Computed values

HSE gives Ga2 Ge1 Te4 in I-4, No. 82 a volume of the unit cell of 477.6 Å³, a number of formula units Z of 2 and a volume per atom of 34.12 Å³.

HSE gives Sc3ZnAlIn in I4/mmm a volume of the unit cell (24 atoms) of 483.5 Å³.

GGA-PBE predicts that Bi1 Co2 Dy5 in I4/mcm, No. 140 has a conventional cell volume of 798.7 Å³, a number of formula units Z of 4 and a volume per atom of 24.96 Å³.

r²SCAN gives F1 Li3 Se1 in Pm-3m, No. 221 a unit cell volume of 62.15 Å³ and a number of formula units Z of 1.

vdW-DF2 predicts that Al4 As4 B1 Sb1 in I-4m2, No. 119 has a unit cell volume of 483.2 Å³, a number of formula units Z of 2 and a volume per atom of 24.16 Å³.

SevenNet-l3i5+D3(BJ) (machine-learned potential) gives N1 Nb1 O2 Sr1 in I4cm, No. 108 a unit-cell volume of 269.0 Å³ and a number of formula units Z of 4.

HSE predicts that Hf2SiO in P63/mmc has a unit cell volume (Z = 2) of 116.1 Å³ and a volume per atom of 14.52 Å³.

r²SCANh predicts that O3 Ra1 Ti1 in P4mm, No. 99 has a cell volume V (Z = 1) of 69.00 Å³.

PET-OMAD-S (machine-learned potential) gives Mo1 Nb1 P3 Ta1 in R3, No. 146 a unit-cell volume (hexagonal axes) of 270.3 Å³ and a number of atoms in the cell of 18.

GGA-PBEsol gives beta-Si3N4 in P63/m a volume of the unit cell (14 atoms) of 146.3 Å³.

MACE-MPA-0 (machine-learned potential) gives C2 Si1 Ta1 in P3m1, No. 156 a unit-cell volume of 141.0 Å³ and a number of atoms in the cell of 12.

r²SCAN predicts that Cs1 Cu1 Nd2 Se4 in Cmcm, No. 63 has a cell volume of 935.7 Å³ and a number of formula units Z of 4.